- marcasite-type ruthenium diarsenide (Pnnm): SevenNet-l3i5+D3(BJ) (machine-learned potential) volume of the unit cell (Z = 2) 100.3 Å³, volume per atom 16.71 Å³
- Cr2Ru2O11 (Pmmn): r2SCAN+U+rVV10 conventional cell volume 387.9 Å³, number of formula units Z 2
- rhombohedral Al3ScO6 (R-3): MACE-MPA-0 (machine-learned potential) unit cell volume (hexagonal axes, 60 atoms) 594.8 Å³
- tetragonal Sn2PbSSeTe (I4mm): DFT (PBEsol) unit cell volume (12 atoms) 332.9 Å³
- rhombohedral ZnHg3SeTe3 (R3m): MS-B86bl volume of the conventional unit cell (hexagonal axes) 772.8 Å³, number of formula units Z 3
- MgNiO2 (R-3m): rigid-ion Morse (force field) cell volume (hexagonal axes) 112.3 Å³, number of atoms in the cell 12
- tetragonal Nb2Co5Ir (I4/mmm): r2SCAN meta-GGA volume of the unit cell 197.3 Å³, number of formula units Z 2
- W (tungsten): DFT (PBEsol) conventional cell volume (2 atoms) 31.41 Å³
- monoclinic PbZrO4 (P2/c): r2SCAN meta-GGA unit cell volume 157.7 Å³, number of formula units Z 2
- rhombohedral ordered Ga0.5Al0.5 (R-3m): DFT (PBE) volume of the conventional unit cell (hexagonal axes) 105.3 Å³, number of atoms in the cell 6, volume per atom 17.55 Å³
- tetragonal W3B2 (P4/mbm): r2SCAN meta-GGA volume of the conventional unit cell 114.8 Å³, number of formula units Z 2
- rhombohedral YAlO3 (yttrium orthoaluminate) (R-3c): BLYP unit-cell volume (hexagonal axes, Z = 6) 323.3 Å³, volume per atom 10.78 Å³